Calculated properties

monoclinic K3NaF6 in C2/c by r2SCAN -> calculated band gap 1.10 eV